According to r2SCAN, with independent particles, VWMnCo9 in No. 160 has a film's extinction coefficient k at 193 nm of 2.07, a film's refractive index n at 193 nm of 0.99 and a thickness for an optical density of 3 at 193 nm of 55 nm.